Simulation summary

Sc4AuGeC [Cmcm] was studied in r²SCAN, where its energy above hull equals 81 meV/atom, its cohesive energy equals 5.21 eV/atom, its states at Fermi level equals 0.44 per eV per atom, its unenhanced Sommerfeld coefficient equals 7.35 mJ/(mol K²), its density equals 5.70 g/cm³ and its formation energy with spin-orbit coupling equals -0.788 eV/atom.
V2MoCr [R-3m] was studied in r²SCAN, where its energy above hull equals 61 meV/atom, its cohesive energy equals 4.63 eV/atom, its states at Fermi level equals 0.77 per eV per atom, its unenhanced Sommerfeld coefficient equals 7.28 mJ/(mol K²) and its density equals 7.65 g/cm³.
Within r²SCAN, K2Cd2F7 [Cmmm, no. 65] is found to have an energy above hull of 84 meV/atom, a cohesive energy of 3.30 eV/atom, a states at Fermi level of 0.69 per eV per atom, an unenhanced Sommerfeld coefficient of 17.8 mJ/(mol K²) and a density of 4.11 g/cm³.
La2MgNi4Ga3 [P-4m2, no. 115] was studied in r²SCAN, where its energy above hull equals 52 meV/atom, its cohesive energy equals 4.14 eV/atom, its states at Fermi level equals 0.72 per eV per atom, its unenhanced Sommerfeld coefficient equals 17.0 mJ/(mol K²) and its density equals 6.95 g/cm³.
SrLaGe [Pnma, no. 62] was studied in r²SCAN, where its energy above hull equals 87 meV/atom, its cohesive energy equals 3.84 eV/atom, its states at Fermi level equals 0.27 per eV per atom, its unenhanced Sommerfeld coefficient equals 1.92 mJ/(mol K²) and its density equals 5.11 g/cm³.
Within r²SCAN, Mg2CoRuP2 [Ibam, no. 72] is found to have an energy above hull of 81 meV/atom, a cohesive energy of 4.11 eV/atom, a states at Fermi level of 0.48 per eV per atom, an unenhanced Sommerfeld coefficient of 6.78 mJ/(mol K²) and a density of 5.08 g/cm³.
Within r²SCAN, Zr2Ti [Cmcm, no. 63] is found to have an energy above hull of 48 meV/atom, a cohesive energy of 5.31 eV/atom, a states at Fermi level of 0.91 per eV per atom, an unenhanced Sommerfeld coefficient of 6.42 mJ/(mol K²) and a density of 5.93 g/cm³.
Ta7Nb2Rh2 [P-1, no. 2] was studied in r²SCAN, where its energy above hull equals 80 meV/atom, its cohesive energy equals 7.42 eV/atom, its states at Fermi level equals 0.75 per eV per atom, its unenhanced Sommerfeld coefficient equals 19.5 mJ/(mol K²), its density equals 14.61 g/cm³ and its formation energy with spin-orbit coupling equals -0.200 eV/atom.
CaAgAu2Ga2 [P-3m1, no. 164] was studied in r²SCAN, where its energy above hull equals 18 meV/atom, its cohesive energy equals 3.40 eV/atom, its states at Fermi level equals 0.30 per eV per atom, its unenhanced Sommerfeld coefficient equals 4.32 mJ/(mol K²), its density equals 9.61 g/cm³ and its formation energy with spin-orbit coupling equals -0.499 eV/atom.
VWP2 [P-3m1] was studied in r²SCAN, where its energy above hull equals 41 meV/atom, its cohesive energy equals 5.52 eV/atom, its states at Fermi level equals 0.47 per eV per atom, its unenhanced Sommerfeld coefficient equals 4.40 mJ/(mol K²), its density equals 8.92 g/cm³ and its formation energy with spin-orbit coupling equals -0.650 eV/atom.
RuBr3 [P6_3/mcm, no. 193] was studied in r2SCAN+rVV10, where its energy above hull equals 0.0 meV/atom, its cohesive energy equals 3.19 eV/atom, its states at Fermi level equals 0.67 per eV per atom, its unenhanced Sommerfeld coefficient equals 6.28 mJ/(mol K²) and its density equals 5.43 g/cm³. As measured, it has a density of 5.3 g/cm³ (hexagonal).
Within r²SCAN, BaSrZn [I4mm, no. 107] is found to have an energy above hull of 4 meV/atom, a cohesive energy of 1.91 eV/atom, a states at Fermi level of 0.71 per eV per atom, an unenhanced Sommerfeld coefficient of 5.04 mJ/(mol K²) and a density of 3.95 g/cm³.
Bi2IrO6 [P42/mnm] was studied in r²SCAN, where its energy above hull equals 57 meV/atom, its cohesive energy equals 4.20 eV/atom, its states at Fermi level equals 0.17 per eV per atom, its unenhanced Sommerfeld coefficient equals 3.69 mJ/(mol K²), its density equals 9.25 g/cm³ and its formation energy with spin-orbit coupling equals -0.913 eV/atom.
Within r²SCAN, Mg3Pd2Al7 [R-3m] is found to have an energy above hull of 92 meV/atom, a cohesive energy of 3.50 eV/atom, a states at Fermi level of 0.37 per eV per atom, an unenhanced Sommerfeld coefficient of 10.6 mJ/(mol K²) and a density of 3.76 g/cm³.
V4Pt2CN [P-3m1, no. 164] was studied in r²SCAN, where its energy above hull equals 46 meV/atom, its cohesive energy equals 6.10 eV/atom, its states at Fermi level equals 0.62 per eV per atom, its unenhanced Sommerfeld coefficient equals 11.68 mJ/(mol K²), its density equals 11.05 g/cm³ and its formation energy with spin-orbit coupling equals -0.790 eV/atom.
Within r²SCAN, PtAu3 [P-6m2] is found to have an energy above hull of 26 meV/atom, a cohesive energy of 3.96 eV/atom, a states at Fermi level of 0.37 per eV per atom, an unenhanced Sommerfeld coefficient of 3.52 mJ/(mol K²), a density of 19.27 g/cm³ and a formation energy with spin-orbit coupling of 0.023 eV/atom.
Within r²SCAN, Zr11Ir4Zn9 [Cmmm] is found to have an energy above hull of 50 meV/atom, a cohesive energy of 4.88 eV/atom, a states at Fermi level of 0.48 per eV per atom, an unenhanced Sommerfeld coefficient of 27.1 mJ/(mol K²), a density of 8.82 g/cm³ and a formation energy with spin-orbit coupling of -0.530 eV/atom.
Within r²SCAN, ScV2Pd9 [P4/mmm, no. 123] is found to have an energy above hull of 2 meV/atom, a cohesive energy of 4.66 eV/atom, a states at Fermi level of 0.52 per eV per atom, an unenhanced Sommerfeld coefficient of 14.8 mJ/(mol K²) and a density of 10.23 g/cm³.
Hf2Ti3Bi2 [C2/m, no. 12] was studied in r²SCAN, where its energy above hull equals 20 meV/atom, its cohesive energy equals 4.66 eV/atom, its states at Fermi level equals 0.50 per eV per atom, its unenhanced Sommerfeld coefficient equals 8.26 mJ/(mol K²), its density equals 10.19 g/cm³ and its formation energy with spin-orbit coupling equals -0.158 eV/atom.
Ag4Au2Sn [C2/m, no. 12] was studied in r²SCAN, where its energy above hull equals 78 meV/atom, its cohesive energy equals 3.08 eV/atom, its states at Fermi level equals 0.21 per eV per atom, its unenhanced Sommerfeld coefficient equals 3.50 mJ/(mol K²), its density equals 11.99 g/cm³ and its formation energy with spin-orbit coupling equals 0.010 eV/atom.
YMn2AsN [Cmcm, no. 63] was studied in r²SCAN, where its energy above hull equals 41 meV/atom, its cohesive energy equals 4.63 eV/atom, its states at Fermi level equals 0.40 per eV per atom, its unenhanced Sommerfeld coefficient equals 4.75 mJ/(mol K²) and its density equals 6.35 g/cm³.
SrPd2GaSn [P4/nmm] was studied in r²SCAN, where its energy above hull equals 38 meV/atom, its cohesive energy equals 3.96 eV/atom, its states at Fermi level equals 0.54 per eV per atom, its unenhanced Sommerfeld coefficient equals 6.35 mJ/(mol K²), its density equals 7.47 g/cm³ and its formation energy with spin-orbit coupling equals -0.733 eV/atom.
CaYNiO4 [I4mm, no. 107] was studied in r2SCAN+U, where its energy above hull equals 59 meV/atom, its states at Fermi level equals 0.12 per eV per atom, its unenhanced Sommerfeld coefficient equals 2.03 mJ/(mol K²) and its density equals 5.19 g/cm³.
Within r²SCAN, ScCrRh4In2 [P4/mmm] is found to have an energy above hull of 3 meV/atom, a cohesive energy of 4.89 eV/atom, a states at Fermi level of 0.49 per eV per atom, an unenhanced Sommerfeld coefficient of 9.28 mJ/(mol K²) and a density of 9.72 g/cm³.